DFT results

Task: estimate the r²SCAN+rVV10 result for the I4̄3d Bi₄Ge₃O₁₂(100)/Pnma Ba₃GeO(010) interface.
Answer: ideal work of separation 1.73 J/m^2 and shortest distance across the interface 2.12 Å

Q: What does r²SCAN+rVV10 give for the Fd3̄m ZnAl₂O₄(100)/Immm K₂PtS₂(011) interface?
A: The ideal work of separation is 1.06 J/m^2 and the shortest distance across the interface is 2.24 Å.

Task: estimate the r²SCAN+rVV10 result for Im-3m V(110) on I-42d CuPN2(110) (remark: this method failed a lab check: work of separation).
Answer: ideal work of separation 4.21 J/m^2

Task: estimate the r²SCAN+rVV10 result for the P2₁/c LaTaO₄(100)/I4̄2d CuGaSe₂(110) interface.
Answer: ideal work of separation 0.783 J/m^2, shortest distance across the interface 1.92 Å and dipole-induced potential shift at the interface -1.61 eV

Task: estimate the r²SCAN+rVV10 result for the F4̄3m InAs(110)/Fm3̄m RbH(110) interface, coincidence cell 3.
Answer: ideal work of separation 1.01 J/m^2, shortest distance across the interface 1.88 Å and dipole-induced potential shift at the interface 3.30 eV

Q: What does r²SCAN+rVV10 give for F-43m GaSb(110) on F-43m InAs(110)?
A: The ideal work of separation is 1.39 J/m^2, the shortest distance across the interface is 2.45 Å and the dipole-induced potential shift at the interface is -0.00473 eV.

Q: What does r²SCAN+rVV10 give for the Fm3̄m NaCl(100)/R3̄ ZnPdF₆(112̄0) interface?
A: The ideal work of separation is 0.439 J/m^2, the shortest distance across the interface is 2.22 Å and the dipole-induced potential shift at the interface is -1.27 eV.

Task: estimate the r²SCAN+rVV10 result for the R3̄m Bi(011̄2)/P3₂21 SiO₂(011̄1) interface (remark: this method failed a lab check: work of separation).
Answer: ideal work of separation 0.27 J/m^2

Q: What does r²SCAN+rVV10 give for the Pnnm FeAs₂(001)/R3̄ CaSnF₆(011̄2) interface?
A: The ideal work of separation is 0.62 J/m^2, the shortest distance across the interface is 2.06 Å and the dipole-induced potential shift at the interface is -0.22 eV.

Q: What does r²SCAN+rVV10 give for the P6₃/mmc NiSb(101̄0)/P6₃/mmc Co(101̄0) interface?
A: The ideal work of separation is 2.76 J/m^2, the shortest distance across the interface is 2.54 Å and the contact potential difference is -0.110 eV.

Task: estimate the r²SCAN+rVV10 result for the F4̄3m BAs(110)/F4̄3m GaSb(110) interface.
Answer: ideal work of separation 1.22 J/m^2, shortest distance across the interface 2.17 Å and dipole-induced potential shift at the interface 0.84 eV

Task: estimate the r²SCAN+rVV10 result for the Cmcm ZrSi₂(010)/Fm3̄m SrO(100) interface (remark: this method failed a lab check: work of separation).
Answer: ideal work of separation 2.25 J/m^2

Q: What does r²SCAN+rVV10 give for the P3̄m1 Co₂AlSi₂(112̄0)/F4̄3m GaP(110) interface (remark: this method failed a lab check: work of separation)?
A: The ideal work of separation is 1.82 J/m^2.

Task: estimate the r²SCAN+rVV10 result for the P2₁/m TaSe₃(102̄)/I4̄2d ZnSnP₂(110) interface (remark: this method failed a lab check: work of separation).
Answer: ideal work of separation 0.20 J/m^2

Task: estimate the r²SCAN+rVV10 result for F-43m ZnS(111)A on P-3m1 ZrS2(0001).
Answer: ideal work of separation 0.457 J/m^2, shortest distance across the interface 2.62 Å and dipole-induced potential shift at the interface -0.300 eV

Q: What does r²SCAN+rVV10 give for the R3̄ SbI₃(0001)/C2/c LuNbO₄(221̄) interface?
A: The ideal work of separation is 0.48 J/m^2, the shortest distance across the interface is 1.95 Å and the dipole-induced potential shift at the interface is 0.21 eV.

Q: What does r²SCAN+rVV10 give for Pm-3m FeNi3(111) on Fddd RuGa2(010) (remark: this method failed a lab check: work of separation)?
A: The ideal work of separation is 3.67 J/m^2.

Q: What does r²SCAN+rVV10 give for the P2₁ Te₂O₅(100)/P3̄m1 BaMg₂As₂(0001) interface?
A: The ideal work of separation is 2.38 J/m^2, the shortest distance across the interface is 1.91 Å and the dipole-induced potential shift at the interface is 2.40 eV.

Q: What does r²SCAN+rVV10 give for the P6₃/mmc NbSe₂(0001)/Fm3̄m LiI(100) interface (remark: this method failed a lab check: work of separation)?
A: The ideal work of separation is 0.239 J/m^2.

Q: What does r²SCAN+rVV10 give for Fm-3m TiN(100) on R-3m RbTmS2(10-14) (remark: this method failed a lab check: work of separation)?
A: The ideal work of separation is 0.721 J/m^2.

Task: estimate the r²SCAN+rVV10 result for Fm-3m LaTe(100) on Pm-3n W(100).
Answer: ideal work of separation 2.10 J/m^2, shortest distance across the interface 2.84 Å and contact potential difference -2.21 eV

Task: estimate the r²SCAN+rVV10 result for the F4̄3m ZnS(100)/Cmc2₁ Bi₂GeO₅(100) interface.
Answer: ideal work of separation 1.48 J/m^2, shortest distance across the interface 1.98 Å and dipole-induced potential shift at the interface 1.76 eV

Q: What does r²SCAN+rVV10 give for Fm-3m NaCl(100) on R-3m Sr3P2O8(0001)?
A: The ideal work of separation is 0.437 J/m^2, the shortest distance across the interface is 2.21 Å and the dipole-induced potential shift at the interface is 1.30 eV.

Task: estimate the r²SCAN+rVV10 result for P-4m2 InGaAs2(001) [zincblende (100)] on Fm-3m MgSe(100).
Answer: ideal work of separation 0.38 J/m^2, shortest distance across the interface 2.54 Å and dipole-induced potential shift at the interface 0.77 eV